{"compound": "Al4NiLaGe2", "space_group": "R-3m", "method": "DFT-r2SCAN", "colour CIELAB (L*)": 76, "colour CIELAB (a*)": -2, "colour CIELAB (b*)": 3, "colour CIELAB (C*)": 4}
{"compound": "BaPdCu5P2", "space_group": "P4/mmm", "method": "DFT-r2SCAN", "field gradient Vzz (Ba) [×10²¹ V/m²]": -4.38, "field gradient's asymmetry (Ba)": 0.00, "quadrupole coupling size (Ba) [MHz]": 25.0, "highest NQR line (Ba) [MHz]": 12.5, "field gradient Vzz (P) [×10²¹ V/m²]": 3.46, "field gradient's asymmetry (P)": 0.00}